DFT results

| crystal | space group | functional | formation energy per atom [eV atom⁻¹] |
|---|---|---|---|
| rhombohedral CoRh₄Ge₂ | R3̄m, no. 166 | r²SCAN | -0.36 |
| cubic MgErIr₄ | F4̄3m, no. 216 | MACE-MPA-0 (machine-learned potential) | -0.54 |
| orthorhombic CrRu₂Pt₃ | Amm2, no. 38 | r²SCAN | 0.00 |
| tetragonal CaIr₂Al₉ | I4₁/amd, no. 141 | r²SCAN | -0.56 |